Computed values

We ran r2SCAN with spin–orbit coupling on ZnGeAsP (I212121) and found that its depth of the split-off band below the valence-band maximum is 0.20 eV, its hole-band spin splitting is 2 meV, its valence-band spin-splitting coefficient α is 0.21 eV Å, its conduction-band spin splitting is 0.00 meV and its spin-splitting coefficient α for conduction electrons is 0.12 eV Å. When CdZn7Se8 (F-43m) is calculated with r2SCAN with spin–orbit coupling, the depth of the split-off band below the valence-band maximum is 0.37 eV, the hole-band spin splitting is 0.00 meV and the conduction-band spin splitting is 0.00 meV. We ran r2SCAN with spin–orbit coupling on Cu2HgSiSe3S (Cm) and found that its depth of the split-off band below the valence-band maximum is 0.066 eV, its hole-band spin splitting is 14 meV, its valence-band spin-splitting coefficient α is 0.34 eV Å, its conduction-band spin splitting is 4 meV and its spin-splitting coefficient α for conduction electrons is 0.45 eV Å. When SrCa2Te3 (Immm) is calculated with r2SCAN with spin–orbit coupling, the depth of the split-off band below the valence-band maximum is 0.86 eV, the hole-band spin splitting is 0.00 meV, the valence-band spin-splitting coefficient α is 0.00 eV Å, the conduction-band spin splitting is 0.00 meV and the spin-splitting coefficient α for conduction electrons is 0.00 eV Å. When Rb2KIrO6 (Fm-3m) is calculated with r2SCAN with spin–orbit coupling, the depth of the split-off band below the valence-band maximum is 0.019 eV, the hole-band spin splitting is 0.00 meV, the valence-band spin-splitting coefficient α is 0.00 eV Å, the conduction-band spin splitting is 0.00 meV and the spin-splitting coefficient α for conduction electrons is 0.00 eV Å. When LiCuGa2Te4 (I-4) is calculated with r2SCAN with spin–orbit coupling, the depth of the split-off band below the valence-band maximum is 0.59 eV, the hole-band spin splitting is 0.00 meV, the valence-band spin-splitting coefficient α is 0.16 eV Å, the conduction-band spin splitting is 0.00 meV and the spin-splitting coefficient α for conduction electrons is 0.28 eV Å. When La3Cu3As4 (I-43d) is calculated with r2SCAN with spin–orbit coupling, the depth of the split-off band below the valence-band maximum is 0.17 eV, the hole-band spin splitting is 0.00 meV and the conduction-band spin splitting is 0.00 meV.